We ran BEEF-vdW on NbMoSeTe3 [P-6m2] and found that its cell volume is 315.0 Å³, its number of formula units Z is 2 and its volume per atom is 26.25 Å³.

We ran r2SCAN on LaRh2Ga [P6_3/mmc] and found that its cell volume (Z = 2) is 155.7 Å³ and its volume per atom is 19.46 Å³.

When NpIr2Ge2 [I4/mmm] is calculated with r2SCAN, the cell volume (Z = 2) is 180.5 Å³.

We ran PBEsol on ZnGaSnBi2Sb [Imm2] and found that its cell volume is 387.7 Å³, its number of atoms in the cell is 12 and its volume per atom is 32.31 Å³.

When Li2MgNi2O5 [Cm] is calculated with r2SCAN+U, the cell volume (Z = 2) is 170.8 Å³.

When Cr2TiO5 [C2/c] is calculated with r2SCAN+U, the cell volume is 326.4 Å³ and the number of formula units Z is 4.

When RuCoGa2 [C2/m] is calculated with r2SCAN+rVV10, the cell volume is 99.90 Å³ and the number of formula units Z is 2.

When CdCl2-type CdBr2 [R-3m] is calculated with CHGNet 0.3.0+D3(BJ) (machine-learned potential), the cell volume (hexagonal axes) is 266.3 Å³ and the number of formula units Z is 3.

When GeCSi6 [Pm] is calculated with GFN1-xTB (tight binding), the cell volume (8 atoms) is 153.8 Å³.

When Mn5Co4Pd [P4/m] is calculated with PBEsol, the cell volume is 117.7 Å³, the number of atoms in the cell is 10 and the volume per atom is 11.77 Å³.

When Hf2N2Se [P-3m1] is calculated with AM05, the cell volume is 73.42 Å³ and the number of atoms in the cell is 5.

We ran PET-OMat-S (machine-learned potential) on Zr2Ti2Si3 [C2/m] and found that its cell volume (14 atoms) is 238.2 Å³.

When KHTeO3 [P1] is calculated with r2SCAN+rVV10, the cell volume is 387.8 Å³, the number of formula units Z is 4 and the volume per atom is 16.16 Å³.

We ran PET-OMat-S (machine-learned potential) on Ti4AuAg [P4/mmm] and found that its cell volume (Z = 1) is 103.6 Å³.

We ran PBEsol on EuZn2As2 [P-3m1] and found that its cell volume (5 atoms) is 103.9 Å³.

We ran HSE06 on MgLaPd2Si [I-4m2] and found that its cell volume is 198.1 Å³ and its number of atoms in the cell is 10.